DFT results

Compound, Space group, Method, Result, expt.
hexagonal Sc4AsTe3, "P63/mmc, No. 194", r2SCAN+rVV10, modulus of rigidity 46 GPa; Young's modulus 114 GPa, -
Sr4Mn3O8Cl2, I4/mmm, r2SCAN+U, modulus of rigidity 57.0 GPa; Young's modulus 136 GPa; Poisson's ratio σ 0.20; crystal density 4.92 g/cm^3; bulk modulus under hydrostatic loading 57.9 GPa; universal anisotropic index 1.8, -
quartz-type GeO2, -, r²SCAN, modulus of rigidity 27 GPa; Young's modulus 67 GPa, "GeO2 (amorphous): Young's modulus = 43 GPa; GeO2 (amorphous, vitreous): shear modulus = 18.1 GPa (298 K)"
SrHf4N6, Cmcm, r2SCAN+rVV10, modulus of rigidity 121 GPa; Young's modulus 301 GPa, -
TiRhPtCu, Pmmm, r²SCAN, modulus of rigidity 103 GPa; Young's modulus 267 GPa; Poisson's ratio σ 0.30; crystal density 12.3 g/cm^3; bulk modulus under hydrostatic loading 225 GPa; universal anisotropic index 0.47, -
monoclinic MnCo4S8, "C2/m, No. 12", r²SCAN, modulus of rigidity 45 GPa; Young's modulus 111 GPa, -
Rb2CaP2O6, R-3m, r²SCAN, modulus of rigidity 37.0 GPa; Young's modulus 94.6 GPa; Poisson's ratio σ 0.28; crystal density 3.58 g/cm^3; bulk modulus under hydrostatic loading 70.6 GPa; universal anisotropic index 0.55, -
PdS, P42/mmc, r²SCAN, modulus of rigidity 21.3 GPa; Young's modulus 60.0 GPa; Poisson's ratio σ 0.41; crystal density 6.10 g/cm^3; bulk modulus under hydrostatic loading 103 GPa; universal anisotropic index 4.3, "PdS (tetragonal, P42/m): density = 6.6 g/cm³ (298.15 K)"
triclinic Ba2Te3, "P-1, No. 2", r²SCAN, modulus of rigidity 10 GPa; Young's modulus 27 GPa, -
cubic Ni20Fe3B6, "Fm-3m, No. 225", r²SCAN, modulus of rigidity 97.7 GPa; Young's modulus 258 GPa; Poisson's ratio σ 0.32; crystal density 8.37 g/cm^3; bulk modulus under hydrostatic loading 242 GPa; universal anisotropic index 0.03, -
orthorhombic Sr2GeO4, "Pna21, No. 33", r²SCAN, modulus of rigidity 45 GPa; Young's modulus 114 GPa, -
orthorhombic Pd3Ca2Si5, "Ibam, No. 72", r²SCAN, modulus of rigidity 45.0 GPa; Young's modulus 119 GPa; Poisson's ratio σ 0.33; crystal density 5.20 g/cm^3; bulk modulus under hydrostatic loading 113 GPa; universal anisotropic index 0.58, -
monoclinic Y6CSe2S3, "C2/m, No. 12", r²SCAN, modulus of rigidity 56.0 GPa; Young's modulus 138 GPa; Poisson's ratio σ 0.23; crystal density 5.13 g/cm^3; bulk modulus under hydrostatic loading 85.6 GPa; universal anisotropic index 0.64, -
La2Zn4AlSi3, P-4m2, r²SCAN, modulus of rigidity 46.7 GPa; Young's modulus 118 GPa; Poisson's ratio σ 0.27; crystal density 5.73 g/cm^3; bulk modulus under hydrostatic loading 84.8 GPa; universal anisotropic index 0.32, -
trigonal Al3CuPd2, "P-3m1, No. 164", r²SCAN, modulus of rigidity 60.4 GPa; Young's modulus 161 GPa; Poisson's ratio σ 0.33; crystal density 7.17 g/cm^3; bulk modulus under hydrostatic loading 161 GPa; universal anisotropic index 2.1, -
rhombohedral In4MnCuS8, "R3m, No. 160", r²SCAN, modulus of rigidity 23.8 GPa; Young's modulus 64.6 GPa; Poisson's ratio σ 0.36; crystal density 4.64 g/cm^3; bulk modulus under hydrostatic loading 75.9 GPa; universal anisotropic index 2.7, -
orthorhombic LaPS, "Pnma, No. 62", r2SCAN+rVV10, modulus of rigidity 46 GPa; Young's modulus 115 GPa, -
rhombohedral SnHf3C2Sb, "R3m, No. 160", r²SCAN, modulus of rigidity 28.8 GPa; Young's modulus 74.2 GPa, -
rhombohedral Zr3InF15, "R-3c, No. 167", r²SCAN, modulus of rigidity 50.9 GPa; Young's modulus 130 GPa; Poisson's ratio σ 0.28; crystal density 4.73 g/cm^3; bulk modulus under hydrostatic loading 98.1 GPa; universal anisotropic index 3.4, -
tetragonal Au2Mg9Sr, "I41/amd, No. 141", r²SCAN, modulus of rigidity 25 GPa; Young's modulus 64 GPa, -
tetragonal In7Pd2Ca, "I4/mmm, No. 139", r²SCAN, modulus of rigidity 30.1 GPa; Young's modulus 78.2 GPa; Poisson's ratio σ 0.30; crystal density 7.57 g/cm^3; bulk modulus under hydrostatic loading 65.0 GPa; universal anisotropic index 0.14, -
monoclinic AlLaSe2, "Pm, No. 6", r²SCAN, modulus of rigidity 39.0 GPa; Young's modulus 96.6 GPa; Poisson's ratio σ 0.24; crystal density 5.38 g/cm^3; bulk modulus under hydrostatic loading 60.9 GPa; universal anisotropic index 0.27, -
monoclinic TcAs4, "Cc, No. 9", r²SCAN, modulus of rigidity 80 GPa; Young's modulus 195 GPa, -
trigonal Be5Ni3Co, "P-31m, No. 162", r²SCAN, modulus of rigidity 114 GPa; Young's modulus 284 GPa, -